Simulation summary

Fe substituting for Zr in La2Zr2O7 (space group Fd-3m) (1 in 8) was studied in DFT-PBEsol, where its total spin moment per cell equals 4 μ_B and its maximum atom-resolved spin moment equals 3.091 μ_B.
Within DFT-PBEsol, Al$_{3}$CuSc$_{3}$Si$_{2}$ (space group P$\bar{6}$2m, No. 189) is found to have an enthalpy of formation of -0.7 eV/atom.
HgSe$_{8}$Zn$_{7}$ (space group P3m1, No. 156) was studied in PET-MAD-S 1.6 (machine-learned potential), where its wavenumber of the lowest-lying optical phonon at the Brillouin zone centre (negative if imaginary) equals 19.35 cm^-1, its orientation-averaged phonon thermal conductivity at 300 K equals 3.113 W/(m·K), its phonon thermal conductivity perpendicular to the c-axis at 300 K equals 4.071 W/(m·K), its c-axis lattice thermal conductivity at 300 K equals 1.197 W/(m·K) and its mean κ$_{lat}$ of the monoisotopic crystal at T = 300 K equals 3.270 W/(m·K).
Within DFT-r2SCAN, CaLa$_{9}$Y$_{2}$ (space group P4/mmm, No. 123) (remark: metallic, and in good metals electrons carry most of the heat) is found to have a Pugh's ratio B/G of 1.30, a longitudinal acoustic velocity of 3.11 km s⁻¹, a S-wave velocity V$_{S}$ of 1.92 km s⁻¹, a Debye-averaged speed of sound of 2.11 km s⁻¹, a Debye temperature of 186 K and a minimum lattice thermal conductivity of 0.34 W/(m·K).
a crystalline NbTiN$_{2}$ electrode on amorphous ZrO$_{2}$ was studied in DFT-r2SCAN (remark: a learned potential made the glass; this method failed its lab check), where its gate electrode EWF equals 3.771 eV.
AlAu$_{5}$Cu$_{2}$ (space group Pbam, No. 55) was studied in DFT-r2SCAN, where its nearest-neighbour Au–Al distance equals 2.61 angstrom and its nearest-neighbour Cu–Au distance equals 2.70 angstrom.
Within DFT-r2SCAN, monoclinic AgCNS (pressurized to 4 GPa) is found to have a wavenumber of the lowest-lying optical phonon at the Brillouin zone centre (negative if imaginary) of 30.55 cm^-1, an average high-frequency dielectric constant of 5.014 and a zero-frequency electronic refractive index (directional average) of 2.239.
CdO$_{3}$Zn$_{2}$(100) (space group I$\bar{4}$m2, No. 119) (5.0 Å thick) was studied in DFT-PBEsol, where its γ$_{surf}$ equals 1.0 J/m2.
Within r2SCAN+SOC, IrSbAs (space group P21/c) is found to have a valence-band spin splitting Δ$_{v}$ of 0.00 meV, a linear spin-splitting coefficient for holes of 0.00 eV Å, a spin splitting Δ$_{CB}$ of 0.00 meV and a spin-splitting strength α in the conduction band of 0.00 eV Å.
MgRh$_{5}$Y$_{4}$ (space group P4/mmm, No. 123) was studied in DFT-r2SCAN, where its enthalpy of formation equals -0.8 eV/atom.
BiO$_{6}$RhTi (space group P312, No. 149) was studied in DFT-r2SCAN, where its magnetic moment per atom equals 0.0 μB per atom.
Within DFT-r2SCAN, Bi$_{3}$LuO$_{6}$ (space group I$\bar{4}$2m, No. 121) is found to have a magnetic moment per atom of 0.0 μB per atom.
Ba2CaTe3 (space group P-3m1) was studied in r2SCAN+rVV10, where its formation energy relative to the convex hull equals 24 meV/atom, its atomisation energy per atom equals 4.39 eV/atom, its density equals 4.92 g/cm3 and its energy of formation including the spin-orbit interaction equals -2.020 eV/atom.
La2Al3Sn3 (space group Pmmm) was studied in DFT-r2SCAN, where its optical dielectric constant (real part, 633 nm) equals -16 and its imaginary part of the dielectric function at 633 nm equals 21.
Within DFT-r2SCAN, Zn3Sb4O6F6 (space group I-43m) (remark: has imaginary modes; without LO-TO splitting) is found to have a top zone-centre optical mode of 718 cm^-1.
Within DFT-r2SCAN, AgCuO$_{4}$V (space group Pnma, No. 62) is found to have a VB1–VB2 splitting in the spin channel of the VBM of 0.00 eV.
Conduction-band electrons in BaNNbO$_{2}$ (space group P4mm, No. 99) was studied in r2SCAN+SOC, where its (PF/τ)_max (300 K) equals 9.4 ×10¹⁰ W/(m K² s), its (PF/τ)_max (600 K) equals 23 ×10¹⁰ W/(m K² s) and its (PF/τ)_max (900 K) equals 35 ×10¹⁰ W/(m K² s).
Within DFT-r2SCAN, AgAu$_{2}$Cu (space group Pmm2, No. 25) is found to have an imaginary dielectric function ε$_{2}$ (interband only) at 0.5 eV of 74, an imaginary dielectric function ε$_{2}$ (interband only) at 0.75 eV of 43, an imaginary dielectric function ε$_{2}$ (interband only) at 1 eV of 12, an imaginary dielectric function ε$_{2}$ (interband only) at 1.25 eV of 6.3, an imaginary dielectric function ε$_{2}$ (interband only) at 1.5 eV of 5.1 and an imaginary dielectric function ε$_{2}$ (interband only) at 2 eV of 6.9.
O$_{4}$PtZn$_{2}$ (space group Cmmm, No. 65) was studied in DFT-PBEsol, where its atomic volume equals 11 Å³ per atom.
BiInNb$_{2}$Rh$_{2}$ (space group I$\bar{4}$2d, No. 122) was studied in DFT-r2SCAN, where its Nb-site V$_{zz}$ equals -3.53 ×10²¹ V/m², its η$_{Q}$(Nb) equals 0.92, its magnitude of the Nb quadrupole coupling constant equals 27.4 MHz, its max. NQR freq. (Nb) equals 4.23 MHz, its Rh-site V$_{zz}$ equals -4.63 ×10²¹ V/m² and its η$_{Q}$(Rh) equals 0.99.
Ag$_{2}$BiSbSe$_{4}$ (space group I$\bar{4}$m2, No. 119) was studied in DFT-r2SCAN, where its plasma frequency equals 1.21 eV, its rms electron group velocity at E$_{F}$ equals 4.57 ×10⁵ m/s, its resistivity–mean free path product (ρλ) equals 168 ×10⁻¹⁶ Ω m², its minimum unscreened plasma frequency equals 0.55 eV, its largest principal plasma frequency equals 1.43 eV and its resistivity–mean free path product along the best axis equals 124 ×10⁻¹⁶ Ω m².
Within r2SCAN shifted to the HSE06 gap, Cs6PbF8 (space group R-3) is found to have a long-wavelength refractive index of 1.58, a high-frequency dielectric constant of 2.51, a refractive index n (λ = 589 nm) of 1.60, a long-wavelength birefringence of 0.003, a birefringence Δn at 589 nm of 0.003 and an Abbe no. of 52.
ZnGa2Te4 (space group I-42m) was studied in r2SCAN+rVV10, where its enthalpy of formation equals -0.4 eV/atom.
Within DFT-r2SCAN, Nb$_{3}$Si$_{3}$V$_{2}$ (space group P6$_{3}$/mcm, No. 193) is found to have a small-sphere absorption in water over the 400–700 nm range of 12 μm²/μm³ and a small-sphere absorption in water over the 700–1350 nm range of 4.6 μm²/μm³.